First-principles data

| compound | symmetry | system | measured | functional | remark | result |
|---|---|---|---|---|---|---|
| NaHIBr | Cm | - | - | r²SCAN+rVV10 | - | n-type DOS effective mass 1.8 mₑ; effective density of states in the conduction band at 300 K 6.2e+19 cm⁻³; energy of the next conduction band above the lowest one 1.45 eV; effective mass (holes) 2.0 mₑ; density-of-states mass md* for holes 2.5 mₑ; valence band effective density of states Nv at 300 K 9.7e+19 cm⁻³ |
| PtRhLa4 | No. 15 | - | - | r2SCAN | - | rhodium electric field gradient (Vzz) -15.1 ×10²¹ V/m²; rhodium electric field gradient (EFG) asymmetry parameter 0.57 |
| beta-gallium sesquioxide | No. 12 | 5 GPa | Ga2O3 (β, C2/m) at ambient pressure: thermal conductivity 21 W/(m K) | PET-OMat-S (machine-learned potential) | - | lattice thermal conductivity at 300 K, averaged over x, y and z 16.51 W/m·K; direction-averaged lattice contribution to the thermal conductivity at 300 K with every element isotopically pure 16.69 W/m·K |
| Mn3LaSi2 | No. 12 | - | - | r2SCAN | - | ωp 1.62 eV; rms Fermi velocity ⟨v_F²⟩^(1/2) 1.61 ×10⁵ m/s; product of resistivity and mean free path 33.9 ×10⁻¹⁶ Ω m²; minimum unscreened plasma frequency 1.32 eV; highest plasma frequency ωp in any direction 1.96 eV; resistivity–mean free path product along the best axis 25.9 ×10⁻¹⁶ Ω m² |
| GaZnAsPo | No. 186 | (11-20) surface plane | - | r2SCAN | - | surface ionization energy 5.08 eV |
| anatase titanium(IV) oxide | No. 141 | hydrogen-magnesium pair (H_i–Mg_Ti) | - | HSE06 | the host may rearrange around Mg_Ti–H_i(+2); shallow levels aren't counted | max. stable charge state 2 e |
| Mg2PN3 | Cmc21 | neutral N vacancy, site 4a at 0 0.39 0.12, N-rich | - | r2SCAN | - | formation energy before relaxation 4.73 eV; change in net magnetic moment 1 μB |
| ordered Ba0.75Ca0.25O | No. 65 | - | - | r2SCAN | - | computed electronic band gap 2.20 eV |